Simulation summary

orthorhombic SrMgPt (space group Pnma); r2SCAN; lightness in the CIE L*a*b* color space 81; CIE 1976 a* coordinate -4; yellowness (b*) 13; chroma (C*<sub>ab</sub>) 14
Sr2CrOsO6 (space group R-3), at 600 K; r2SCAN+U; κ<sub>L</sub> along a 2.0 W m⁻¹ K⁻¹; κ<sub>L</sub> along b 2.0 W m⁻¹ K⁻¹; lattice thermal conductivity along [001] 2.1 W m⁻¹ K⁻¹
monoclinic InSbO<sub>4</sub> (space group P2<sub>1</sub>/c), absolute temperature 600 K; r2SCAN; κ<sub>L</sub> along a 9.2 W m⁻¹ K⁻¹; κ<sub>L</sub> along b 8.7 W m⁻¹ K⁻¹; lattice thermal conductivity along [001] 10 W m⁻¹ K⁻¹
monoclinic CaAl<sub>2</sub>O<sub>4</sub> (space group P2<sub>1</sub>/m), F substitutional on O, crystallographic site 2e, x/a = 0.04, y/b = 0.25, z/c = 0.7; HSE06; transition level (+/-) above E<sub>v</sub> 5.60 eV; transition level (+/-) below E<sub>c</sub> 1.28 eV
(100)-oriented monoclinic Sc<sub>6</sub>InS<sub>3</sub> surface (space group P2<sub>1</sub>/m), In-terminated, with Sc beneath; r2SCAN; direction-averaged surface stress (tensile positive) 1.0 N/m
Li3AlGeO5 (space group Pna21); r2SCAN; refractive index for light polarized along the a axis 1.657; refractive index for light polarized along the b axis 1.655; n<sub>c</sub> 1.678
monoclinic La<sub>7</sub>B (space group C2/m); r2SCAN; average volume per atom 34 Å³/atom
monoclinic HfO<sub>2</sub> (space group P2<sub>1</sub>/c), La substitutional on Hf next to a Li interstitial; PBE0; double donor level (2+/+) above E<sub>v</sub> 0.55 eV; donor level (+/0) above E<sub>v</sub> 1.00 eV